Computed values

tetragonal HfZr₂N₄ [I4̄2d, #122] was studied in r2SCAN meta-GGA, where its conventional cell volume equals 308.0 Å³, its number of atoms in the cell equals 28 and its volume per atom equals 11.00 Å³.
Within r2SCAN meta-GGA, hexagonal NpCl₃ [P6₃/m, #176] is found to have a conventional cell volume of 206.5 Å³, a number of atoms in the cell of 8 and a volume per atom of 25.81 Å³.
Within r2SCAN meta-GGA, orthorhombic Sm₄EuNi₃C [Pmmn, #59] is found to have a conventional cell volume (Z = 2) of 426.2 Å³.
Within optB88-vdW, seligmannite (PbCuAsS₃) is found to have a conventional cell volume of 555.4 Å³ and a number of atoms in the cell of 24.
Within HSE06 hybrid DFT, cubic PtNi₇ [Fm3̄m, #225] (remark: doubtful) is found to have a conventional cell volume (Z = 4) of 382.2 Å³.
Within PET-OMAD-S (machine-learned potential), trigonal ZrHfMo [P3m1, #156] is found to have a conventional cell volume of 56.99 Å³ and a number of atoms in the cell of 3.
Within r2SCAN meta-GGA, trigonal CaAlGe₂ [P3̄m1, #164] is found to have a conventional cell volume (Z = 2) of 176.3 Å³.
Ti5Ta2N8 [R-3m] was studied in r2SCAN meta-GGA, where its conventional cell volume (hexagonal axes) equals 441.0 Å³ and its number of formula units Z equals 3.
Within r2SCAN meta-GGA, monoclinic HfZrSb₂ [P2₁, #4] is found to have a conventional cell volume of 179.6 Å³ and a number of atoms in the cell of 8.
monoclinic EuAl₂Br₈ [P2/c, #13] was studied in r²SCAN+rVV10, where its conventional cell volume equals 717.4 Å³ and its number of atoms in the cell equals 22.
Within DFT (PBEsol), PtCu3 [Pm-3m] is found to have a conventional cell volume (Z = 1) of 49.31 Å³.
Within r2SCAN meta-GGA, monoclinic Sn₂HfSiO₈ [C2/m, #12] is found to have a conventional cell volume of 264.0 Å³, a number of formula units Z of 2 and a volume per atom of 11.00 Å³.
Within r2SCAN meta-GGA, W2Fe3Si [P63/mmc] (remark: doubtful) is found to have a conventional cell volume of 151.7 Å³ and a number of formula units Z of 2.
tetragonal Sc₄SnSiS₂ [I4̄m2, #119] was studied in HSE06 hybrid DFT, where its conventional cell volume equals 326.7 Å³ and its number of formula units Z equals 2.
tetragonal BaPbSr₂Sn₄O₁₂ [I4/mmm, #139] was studied in r2SCAN meta-GGA, where its conventional cell volume (Z = 2) equals 546.4 Å³.
orthorhombic HfCoNi₃Ga₃ [I2₁2₁2₁, #24] was studied in DFT (PBEsol), where its conventional cell volume (Z = 4) equals 404.4 Å³.